DFT results

According to r2SCAN, monoclinic V₂Ca₂O₇ (C2/m, monoclinic) (temperature: 300 K) has a phonon thermal conductivity (κ_ph) of 3.8 W/(m K), an isotopically pure κ_ph of 3.8 W/(m K), a κ_ph with boundary scattering for 100 nm grains of 3.0 W/(m K), a lattice thermal diffusivity α_L of 1.8 mm²/s, a C_V of 2.10 MJ/(m³ K) and an anharmonic phonon linewidth as a percentage of phonon frequency (weighted by heat capacity) of 3.5.

According to r2SCAN, monoclinic TbS₂ (P2₁/c, monoclinic) (temperature: 300 K) has an a-axis lattice thermal conductivity of 2.8 W/(m K), a lattice thermal conductivity along the b axis of 3.0 W/(m K) and a κ_L along c of 2.9 W/(m K).